crystal, space group, theory, elastic stiffness C11 [GPa], elastic stiffness C12 [GPa], elastic stiffness C13 [GPa], elastic stiffness C22 [GPa], elastic stiffness C23 [GPa], elastic stiffness C33 [GPa]
BaBe(PO₄)F, #9, r2SCAN meta-GGA, 135, 50.8, 48.2, 113, 51.8, 176